Simulation summary

Q: What does r²SCAN+rVV10 give for GeSb2Te4 [Pbam]?
A: The gap slope with pressure is -150 meV/GPa, the theoretical gap slope with log volume is 2.76 eV, the theoretical least direct gap slope with log volume is 3.83 eV and the hydrostatic bulk modulus is 18.4 GPa.

Q: What does HSE06+D3 give for Ga2PbBr6 [R3] (-1.5% biaxial strain in the (0001) plane)?
A: The lowest optical phonon at the zone centre (negative if imaginary) is 25.65 cm⁻¹.